Computed values

Within DFT (r2SCAN), hexagonal ZrPdAs (space group P-62m) is found to have a resistivity times mean free path along worst axis of 26.0 ×10⁻¹⁶ Ω m² and a spin polarisation of current of -14 %.
Within DFT (r2SCAN), Ag2InSn2 (space group P-1) is found to have a resistivity times mean free path along worst axis of 22.6 ×10⁻¹⁶ Ω m².
Mg5Ge3 (space group I4/mcm) was studied in DFT (r2SCAN), where its resistivity times mean free path along worst axis equals 40.0 ×10⁻¹⁶ Ω m².
Within r²SCAN+rVV10, monoclinic CsPaSe2 (space group P2_1/m) is found to have a resistivity times mean free path along worst axis of 427 ×10⁻¹⁶ Ω m² and a spin polarisation of current of 97 %.
hexagonal Mg3Pd3AgZn2 (space group P-62m) was studied in DFT (r2SCAN), where its resistivity times mean free path along worst axis equals 13.3 ×10⁻¹⁶ Ω m².
Within DFT (r2SCAN), hexagonal Sc2CoAl3 (space group P6_3/mmc) is found to have a resistivity times mean free path along worst axis of 66.2 ×10⁻¹⁶ Ω m² and a spin polarisation of current of 3 %.
CaNi2Al3 (space group Cmcm) was studied in DFT (r2SCAN), where its resistivity times mean free path along worst axis equals 17.8 ×10⁻¹⁶ Ω m².
monoclinic La4Ni2Sn5 (space group C2/m) was studied in DFT (r2SCAN), where its resistivity times mean free path along worst axis equals 66.1 ×10⁻¹⁶ Ω m².
monoclinic Au11In9 (space group C2/m) was studied in DFT (r2SCAN), where its resistivity times mean free path along worst axis equals 18.9 ×10⁻¹⁶ Ω m².
Within DFT (r2SCAN), orthorhombic Pr3Ni (space group Pnma) is found to have a resistivity times mean free path along worst axis of 36.5 ×10⁻¹⁶ Ω m² and a spin polarisation of current of -1 %.
Within DFT (r2SCAN), orthorhombic HfGe2 (space group Fddd) is found to have a resistivity times mean free path along worst axis of 14.3 ×10⁻¹⁶ Ω m².
LaPdAl4 (space group Cmcm) was studied in DFT (r2SCAN), where its resistivity times mean free path along worst axis equals 31.0 ×10⁻¹⁶ Ω m².
Within DFT (r2SCAN), monoclinic Mg4Pd2In3 (space group C2/m) is found to have a resistivity times mean free path along worst axis of 23.8 ×10⁻¹⁶ Ω m².
Within DFT (r2SCAN), monoclinic Cu8Al2Ge (space group C2/m) is found to have a resistivity times mean free path along worst axis of 10.3 ×10⁻¹⁶ Ω m².
Within r²SCAN+rVV10, tetragonal La2Y2CSb2 (space group I4/mmm) is found to have a resistivity times mean free path along worst axis of 27.3 ×10⁻¹⁶ Ω m² and a spin polarisation of current of 10 %.
Within DFT (r2SCAN), monoclinic Ni4CuN (space group C2/c) is found to have a resistivity times mean free path along worst axis of 21.2 ×10⁻¹⁶ Ω m².